Crystal, Symmetry, Functional, Result
Ta2Cu, Fmmm, PBEsol, conventional cell volume (12 atoms) 188.3 Å³; volume per atom 15.69 Å³
monoclinic Ga3Ge2, "C2/c, No. 15", r²SCAN, unit cell volume 1273 Å³; number of atoms in the cell 60; volume per atom 21.22 Å³
tetragonal LiNi2FeO4, "I4/mmm, No. 139", r²SCAN+U, cell volume (16 atoms) 143.5 Å³; volume per atom 8.970 Å³
cubic Ti6GaSb, "Pm-3, No. 200", r²SCAN, unit-cell volume 135.3 Å³; number of formula units Z 1
rhombohedral BiCdO3, "R3, No. 146", r²SCANh, unit cell volume (hexagonal axes) 427.8 Å³; number of atoms in the cell 30; volume per atom 14.26 Å³
MoCu5, R-3c, PET-MAD-S 1.6 (machine-learned potential), unit cell volume (hexagonal axes) 442.8 Å³; number of atoms in the cell 36
trigonal Te, P3221, PBEsol+D3(BJ), unit cell volume 92.50 Å³; number of atoms in the cell 3; volume per atom 30.83 Å³
cubic Na, "Im-3m, No. 229", r²SCAN, volume of the conventional unit cell 75.41 Å³; number of atoms in the cell 2
triclinic AgCuZnSiTe3Se, "P1, No. 1", HSE06, cell volume V (Z = 1) 216.8 Å³
NaY2FeO6, R-3, PBEsol, unit-cell volume (hexagonal axes) 350.9 Å³; number of atoms in the cell 30
rhombohedral ZnGa2TiO6, "R3, No. 146", r²SCAN, unit-cell volume (hexagonal axes) 298.5 Å³; number of formula units Z 3
tetragonal Sc4HfZrIn2, "I4/mmm, No. 139", MACE-MPA-0 (machine-learned potential), unit cell volume (16 atoms) 367.7 Å³; volume per atom 22.98 Å³